{"formula": "La2BiSb", "sg": "R-3m", "xc": "r2SCAN+rVV10", "cell volume V (hexagonal axes, Z = 3) [Å³]": 427.0, "volume per atom [Å³]": 35.58}
{"formula": "Cl₆FeLiTl₂", "sg": "P4/mbm", "xc": "r2SCAN+U+rVV10", "cell volume (Z = 2) [Å³]": 469.0, "volume per atom [Å³]": 23.45}
{"formula": "B₂CaSe₄", "sg": "I4/m", "xc": "GGA-PBEsol", "unit cell volume [Å³]": 294.0, "number of atoms in the cell": 14}
{"formula": "titanium tin carbide MAX phase", "xc": "r²SCAN", "volume of the unit cell (Z = 2) [Å³]": 119.1}